First-principles data

Compound	Space group	System	Method	Remark	Result
rubidium nickel neptunium sulfide (Rb2Ni3NpS6)	Fmmm	-	DFT-r2SCAN	-	occupied Np 5f band center relative to the valence band maximum -1.22 eV; S 3p orbital occupancy per atom 4.7; occupied S 3p band center relative to the valence band maximum -3.31 eV
Ti-Nb-Cu-Zn compound Ti2NbCu2Zn2	C2/m	-	DFT-r2SCAN	-	Ti-3d N(E_F) per eV per Ti atom 0.93; Nb-4d N(E_F) per eV per Nb atom 0.92; Cu-3d N(E_F) per eV per Cu atom 0.12; Zn-3d N(E_F) per eV per Zn atom 0.016
LaNiSn	C2/m	-	DFT-r2SCAN	-	average interband dielectric loss factor ε″ over the 800–2500 nm band 29
C12H19NO3	P1	-	r2SCAN+rVV10	-	E_hull 118 meV per atom; cohesive energy per atom 4.58 eV per atom; theoretical density 1.26 g/cm3
yttrium silicide (Y4Si7)	C2/m	-	DFT-r2SCAN	-	heat of formation -0.63 eV per atom
strontium rhodium germanide (Sr3Rh2Ge7)	Cmmm	-	DFT-r2SCAN	-	interband contribution to ε_2 at 3 eV 11; interband contribution to ε_2 at 5 eV 6.6
alpha-HIO3	-	valence-band holes	r2SCAN+SOC	-	peak relaxation-time-normalized power factor at 300 K 11 ×10¹⁰ W/(m K² s); peak relaxation-time-normalized power factor at 600 K 19 ×10¹⁰ W/(m K² s); peak relaxation-time-normalized power factor at 900 K 21 ×10¹⁰ W/(m K² s)
gadolinium niobium oxide (GdNb2O6)	P-1	-	DFT-r2SCAN	-	shear modulus 55.7 GPa; tensile modulus 145 GPa; Poisson's ratio σ 0.31; theoretical density 5.87 g/cm3; K 123 GPa; A_U 0.92
Y-Au-Ga compound YAu3Ga3	P21/m	-	DFT-r2SCAN	-	electronic DOS at the Fermi energy 0.38 per eV per atom
amorphous C0.55B0.4H0.05 (mass density 2.449 g cm⁻³)	-	-	r2SCAN+rVV10	a learned potential made the glass	κ_min (Cahill-Pohl, 300 K) 1.9 W m⁻¹ K⁻¹; κ_min (Cahill-Pohl, high-T limit) 3.9 W m⁻¹ K⁻¹; longitudinal sound velocity v_l 12.3 km s⁻¹; transverse sound velocity v_t 7.16 km s⁻¹
CsFeH3CP2O10	P21/c	-	r2SCAN+U+rVV10 shifted to the HSE06 gap	-	long-wavelength refractive index 1.63; optical permittivity ε_opt 2.65; n at 589 nm 1.65; double refraction at long wavelengths 0.082; double refraction for 589 nm light 0.088; ν_d 34
ReCo2Si	Fm-3m	on the lattice of MnCo2Si	DFT (LDA)	-	D(E) averaged from about 0.2 eV below to about 0.2 eV above E_F 1.513 states/eV per atom; avg. Fermi velocity v_F 2.168 10⁵ m/s; spin polarization P close to the Fermi level -5.90 %; maximum atom-resolved spin moment 0.063 Bohr magnetons